Computed values

compound	symmetry	functional	result
MnAl<sub>3</sub>N<sub>4</sub>	P3m1	DFT (r2SCAN)	unit cell volume (8 atoms) 85.44 Å³
Cu<sub>2</sub>SnGeO<sub>6</sub>	R3	MACE-MPA-0 (machine-learned potential)	cell volume (hexagonal axes) 322.1 Å³; number of atoms in the cell 30